1. CaCoLa₂Sr (No. 123): r2SCAN meta-GGA width of the hyperbolic region 0.00 eV, mean interband ε″ (800–2500 nm) 31
2. CaIn₂LaPt₄ (No. 187): r2SCAN meta-GGA width of the hyperbolic region 0.00 eV, mean interband ε″ (800–2500 nm) 40
3. Pt5Zn2Si (Pbam): r2SCAN meta-GGA width of the hyperbolic region 0.00 eV, mean interband ε″ (800–2500 nm) 51
4. NbPtTa (No. 42): r2SCAN meta-GGA width of the hyperbolic region 0.00 eV, mean interband ε″ (800–2500 nm) 38
5. CaLa6Mg5 (Cmmm): r2SCAN meta-GGA width of the hyperbolic region 0.00 eV, mean interband ε″ (800–2500 nm) 37
6. Sr2Pd4CuSi3 (P-4m2): r2SCAN meta-GGA width of the hyperbolic region 0.00 eV, mean interband ε″ (800–2500 nm) 33
7. Ir₂LaNSi₂ (No. 139): r2SCAN meta-GGA width of the hyperbolic region 0.05 eV, mean interband ε″ (800–2500 nm) 3.1
8. Al₂Au₂In (No. 194): r2SCAN meta-GGA width of the hyperbolic region 0.00 eV, mean interband ε″ (800–2500 nm) 42
9. NiSe₂ (No. 164): r2SCAN+rVV10 width of the hyperbolic region 0.00 eV, mean interband ε″ (800–2500 nm) 35
10. PtRhSi₂Y (No. 129): r2SCAN meta-GGA width of the hyperbolic region 0.00 eV, mean interband ε″ (800–2500 nm) 33
11. Y2RhPd3Ga4 (P-4m2): r2SCAN meta-GGA width of the hyperbolic region 0.00 eV, mean interband ε″ (800–2500 nm) 36
12. L10 PtZn (P4/mmm): r2SCAN meta-GGA width of the hyperbolic region 0.00 eV, mean interband ε″ (800–2500 nm) 10